r2SCAN+rVV10 gives cubic LaOs4Sb12 (space group Im-3, cubic) a unit cell volume (34 atoms) of 812.6 Å³.
EAM (force field) predicts that trigonal PtNi2Cu3 (space group P3m1, trigonal) has a unit cell volume (6 atoms) of 71.61 Å³.
PET-OMat-S (machine-learned potential) predicts that orthorhombic In2Al2AsPBi2 (space group Cmm2, orthorhombic) has a unit cell volume (16 atoms) of 485.7 Å³.
MACE-MPA-0 (machine-learned potential) gives cubic SnN (space group Fm-3m, cubic) a unit cell volume (8 atoms) of 118.1 Å³ and a volume per atom of 14.76 Å³.
MACE-MPA-0 (machine-learned potential) gives trigonal CaCd2P2 (space group P-3m1, trigonal) a unit cell volume of 115.0 Å³ and a number of atoms in the cell of 5.
r²SCAN predicts that hexagonal YPt2Cu3 (space group P6/mmm, hexagonal) has a unit cell volume of 95.58 Å³ and a number of formula units Z of 1.
r²SCAN gives ThCr2Si2-type PrNi2As2 a unit cell volume of 168.3 Å³ and a number of atoms in the cell of 10.
PET-OMAD-S (machine-learned potential) predicts that tetragonal RuIrGa2 (space group P4/mmm, tetragonal) has a unit cell volume (4 atoms) of 53.98 Å³ and a volume per atom of 13.50 Å³.
PET-OMat-S (machine-learned potential) predicts that orthorhombic SnGeN2 (space group Ima2, orthorhombic) has a unit cell volume of 229.9 Å³ and a number of formula units Z of 4.
r2SCAN+U predicts that tetragonal ZrMoO4 (space group I4_1/amd, tetragonal) has a unit cell volume (24 atoms) of 252.7 Å³.
r²SCAN predicts that C15 SrIr2 has a unit cell volume of 456.5 Å³ and a number of atoms in the cell of 24.
MACE-MPA-0 (machine-learned potential) gives cubic Ca12Sn3SiO4 (space group Im-3m, cubic) a unit cell volume of 910.5 Å³ and a number of formula units Z of 2.
r2SCAN+U+rVV10 predicts that Tl2Cu3NpF12 (space group R-3m) has a unit cell volume (hexagonal axes) of 900.7 Å³ and a number of formula units Z of 3.
r²SCAN predicts that tetragonal Mn3Pt2Sn2 (space group I-42d, tetragonal) has a unit cell volume of 501.8 Å³ and a number of atoms in the cell of 28.
r²SCAN predicts that trigonal CaIn2O2 (space group P-3m1, trigonal) has a unit cell volume (Z = 1) of 89.35 Å³.
PBEsol gives orthorhombic Ca2ZnSi (space group Amm2, orthorhombic) a unit cell volume (Z = 2) of 195.5 Å³ and a volume per atom of 24.44 Å³.
SevenNet-0 (machine-learned potential) predicts that tetragonal WAl8 (space group I4/mmm, tetragonal) (remark: doubtful: it relaxed to a cell whose proportions differ from the given one's by over 8%) has a unit cell volume (Z = 2) of 286.6 Å³.
PBE gives orthorhombic InGaAsSb (space group Pmm2, orthorhombic) a unit cell volume of 118.8 Å³, a number of formula units Z of 1 and a volume per atom of 29.71 Å³.
r²SCAN predicts that rhombohedral W2MoSi5C8 (space group R3m, rhombohedral) has a unit cell volume (hexagonal axes) of 543.0 Å³ and a number of formula units Z of 3.
LDA predicts that orthorhombic Ca2SnS3 (space group Immm, orthorhombic) has a unit cell volume (12 atoms) of 268.2 Å³.
PET-MAD-S 1.6+D3(BJ) (machine-learned potential) gives monoclinic HfZrI8 (space group P2, monoclinic) a unit cell volume of 401.2 Å³ and a number of formula units Z of 1.
SevenNet-0 (machine-learned potential) predicts that La4CuGaO8 (space group C2/m) has a unit cell volume (28 atoms) of 399.5 Å³.
r2SCAN+U gives monoclinic BiV2O5 (space group P2_1/c, monoclinic) a unit cell volume of 387.2 Å³ and a number of formula units Z of 4.
HISS predicts that Zn2GaAl2 (space group I4/mmm) has a unit cell volume (10 atoms) of 179.4 Å³ and a volume per atom of 17.94 Å³.
HSE06 predicts that trigonal SiGe (space group P3m1, trigonal) has a unit cell volume of 213.7 Å³ and a number of atoms in the cell of 10.
GFN1-xTB (tight binding) predicts that SbB5P6 (space group Amm2) has a unit cell volume of 409.3 Å³ and a number of atoms in the cell of 24.
r²SCAN gives triclinic RbEuAs2O7 (space group P1, triclinic) a unit cell volume (11 atoms) of 201.5 Å³.
mBEEF predicts that orthorhombic Pb3HgSeTe3 (space group Amm2, orthorhombic) has a unit cell volume (16 atoms) of 551.0 Å³.
LDA predicts that tetragonal YMo2Al4 (space group I4/mmm, tetragonal) has a unit cell volume (Z = 2) of 231.5 Å³.
r²SCAN predicts that cubic Fe9Co7 (space group Pm-3m, cubic) has a unit cell volume (Z = 1) of 183.0 Å³.
optB88-vdW predicts that BaMg (space group Cmcm) has a unit cell volume (Z = 4) of 334.3 Å³.
PBE gives tetragonal Cd3F2Br4 (space group I4/mmm, tetragonal) a unit cell volume of 564.3 Å³ and a number of formula units Z of 2.